Calculated properties

Within G0W0@r2SCAN, Lu2Zr4O11 (space group Cm) (start: r²SCAN, carriers: holes) is found to have a minimum directional hole effective mass (G₀W₀) of 1.68 m0, a G0W0 hole effective mass along the heaviest direction of 2.95 m0, an assured hole density-of-states effective mass (G0W0) of 2.48 m0, a G0W0 Fermi surface complexity factor for holes of 1.8 and an assured hole complexity factor (G0W0) of 1.7.